First-principles data

crystal  space group  functional  result
V5Ba5O14  P-3m1  r2SCAN meta-GGA  cell volume V (24 atoms) 347.3 Å³
La3Ni3Zn  Cmcm  r2SCAN meta-GGA  cell volume V 588.6 Å³; number of atoms in the cell 28